Computed values

Within MACE-MPA-0 (machine-learned potential), BaSrMg4 (F-43m) is found to have a unit cell volume of 786.6 Å³ and a number of atoms in the cell of 24.
CuGeAsS (Pmn2_1, no. 31) was studied in HSE06, where its conventional cell volume (Z = 2) equals 163.0 Å³.